crystal, space group, measured, method, result
cubic ZnRuCoMn, #216, -, r²SCAN, energy above the convex hull 137 meV per atom; cohesion energy 3.95 eV atom⁻¹; total DOS at the Fermi energy 0.82 per eV per atom; bare electronic specific heat coefficient γ 7.68 mJ/(mol K²); crystal density 9.22 g/cm³
trigonal Te, #152, "linear thermal expansion coefficient = 17 10⁻⁶/K (273 to 373 K), linear thermal expansion coefficient = 27 10⁻⁶/K (in the basal plane, 293 to 333 K), Grüneisen parameter = 0.83 (trigonal, 298 K), heat capacity = 25.6 J/(mol K) (hexagonal, 298 K), standard entropy = 11.88 cal/(mol K) (hexagonal)", r²SCAN, minimum optical phonon frequency ω_min at the Γ point (imaginary modes negative) 82.11 cm^-1; direction-averaged CLTE at 300 K 29.06 ×10⁻⁶ K⁻¹; linear thermal expansion coefficient perpendicular to the c axis at 300 K 47.67 ×10⁻⁶ K⁻¹; Grüneisen parameter at 300 K 0.979; isobaric heat capacity at 300 K 25.14 J/(mol K); third-law entropy at 298.15 K 50.65 J/(mol K)
orthorhombic SrO₃, #41, -, "r²SCAN, harmonic", "first phonon band gap edge ratio from r2SCAN (upper/lower, 1 when there is no gap) 1.08; DFT-r2SCAN zero point energy 61.2 meV per atom; vib. entropy (298 K, r2SCAN) 97.6 J/(mol K)"
monoclinic WMgYNaO₆, #4, -, r²SCAN, "constant-volume heat capacity (Cv, 50 K) 25 J/(mol K); constant-volume heat capacity (Cv, 100 K) 76 J/(mol K); constant-volume heat capacity (Cv, 200 K) 151 J/(mol K); constant-volume heat capacity (Cv, 298 K) 191 J/(mol K); constant-volume heat capacity (Cv, 600 K) 231 J/(mol K); constant-volume heat capacity (Cv, 1000 K) 242 J/(mol K)"